| compound | space group | functional | result |
|---|---|---|---|
| HfTa₃C₂N₂ | P3m1 | MACE-MPA-0 (machine-learned potential) | unit cell volume 91.11 Å³; number of formula units Z 1 |
| CaYIr₃Rh | R3m | DFT-r2SCAN | volume of the conventional unit cell (hexagonal axes, Z = 3) 319.2 Å³ |
| Li₂CuAs | Fm3̄m | PET-MAD-S 1.6 (machine-learned potential) | unit cell volume (Z = 4) 212.9 Å³ |
| Sb₂SeTe₂ | C2/m | PET-OMat-S+D3(BJ) (machine-learned potential) | cell volume V 585.8 Å³; number of atoms in the cell 20 |
| Sr₂Mn₂ZnP₂O₂ | I4/mmm | DFT-r2SCAN | cell volume 303.1 Å³; number of formula units Z 2; volume per atom 16.84 Å³ |
| LuHfN | P6̄m2 | DFT (LDA) | conventional cell volume (Z = 2) 94.55 Å³ |
| calcium carbonate | P2₁ | DFT-r2SCAN | unit-cell volume (10 atoms) 118.6 Å³ |
| LaBi7Ti6O24 | P1 | DFT-r2SCAN | unit cell volume (38 atoms) 490.6 Å³ |
| CuMg₂InSe₄ | Cm | DFT-r2SCAN | volume of the conventional unit cell (16 atoms) 407.4 Å³ |
| As2AlB3N6 | P3m1 | GFN1-xTB (tight binding) | unit-cell volume (12 atoms) 130.2 Å³; volume per atom 10.85 Å³ |
| Ba₃Ca | P6̄m2 | CHGNet 0.3.0 (machine-learned potential) | cell volume 233.5 Å³; number of formula units Z 1; volume per atom 58.37 Å³ |
| SrLaAuIn | F4̄3m | vdW-DF | cell volume 498.8 Å³; number of formula units Z 4 |
| PbPt₄Rh₃O₈ | R3̄m | DFT-r2SCAN | conventional cell volume (hexagonal axes) 613.4 Å³; number of atoms in the cell 48; volume per atom 12.78 Å³ |
| Ni₂Mn₃O₈ | Pmn2₁ | r²SCAN+U | cell volume V 259.5 Å³; number of formula units Z 2 |
| Yb₃Re₂O₁₀ | C2/m | DFT-r2SCAN | unit cell volume 360.9 Å³; number of atoms in the cell 30 |
| Na₂MgGeTe₄ | I4̄2m | DFT-r2SCAN | cell volume 481.6 Å³; number of formula units Z 2 |
| Sc₃ZnAl₂ | P4/mmm | DFT-HSE06 | volume of the conventional unit cell 114.4 Å³; number of atoms in the cell 6 |
| Hg₂Cd₂Se₂TeS | P1 | DFT-HSE06 | volume of the conventional unit cell 237.9 Å³; number of formula units Z 1; volume per atom 29.73 Å³ |
| WSeF₂ | Pnnm | r²SCAN+U+rVV10 | unit cell volume (Z = 4) 266.2 Å³; volume per atom 16.64 Å³ |
| TiCu₃ | Fm3̄m | EAM (force field) | volume of the conventional unit cell 219.0 Å³; number of atoms in the cell 16 |
| Al4TeSe2S | P3m1 | DFT (LDA) | cell volume 196.8 Å³; number of atoms in the cell 8 |
| PbSiC₂ | P6₃mc | DFT-PBEsol | volume of the unit cell 111.6 Å³; number of atoms in the cell 8; volume per atom 13.95 Å³ |
| P3N3Br6 | Cm | r²SCAN+D4 | unit-cell volume (24 atoms) 651.1 Å³ |
| B2 MgTl | Pm-3m | DFT-PBEsol | unit cell volume 47.40 Å³; number of formula units Z 1 |
| ordered TeBrCl | P1 | r²SCAN+rVV10 | unit-cell volume 187.6 Å³; number of atoms in the cell 6; volume per atom 31.27 Å³ |
| Al₄PSbAs₂ | Cm | PBE+D3 | volume of the unit cell 382.8 Å³; number of atoms in the cell 16 |
| TaMoC2 | P2 | DFT-HSE06 | conventional cell volume 43.00 Å³; number of formula units Z 1 |
| ScZr₅Ni₆ | Immm | DFT-r2SCAN | cell volume V 388.1 Å³; number of atoms in the cell 24; volume per atom 16.17 Å³ |
| AlGe2 | I41/amd | DFT-r2SCAN | volume of the unit cell (Z = 4) 282.0 Å³; volume per atom 23.50 Å³ |
| CuMgHg₂GaTe₅ | C222₁ | r²SCAN+rVV10 | volume of the unit cell (40 atoms) 1246 Å³ |
| La₃CuO₆ | P2/m | SevenNet-0 (machine-learned potential) | volume of the unit cell (Z = 1) 150.7 Å³ |
| columbite nickel niobate | - | vdW-DF2 | unit-cell volume (Z = 4) 432.4 Å³ |